Q: What does r²SCAN+rVV10 give for Sr$_4$Bi$_6$Se$_{13}$ in P2$_1$/m?
A: The density is 6.55 g/cm³, the energy above competing phases is -6 meV/atom and the cohesive energy is 3.65 eV/atom.

Task: estimate the DFT (r2SCAN) result for Ca4ZnAg in I422.
Answer: density 2.973 g/cm³, mean distance to the nearest neighbour 3.217 Å, mean distance from Ag to its 10 nearest neighbours 3.245 Å and mean distance from Zn to its 10 nearest neighbours 3.245 Å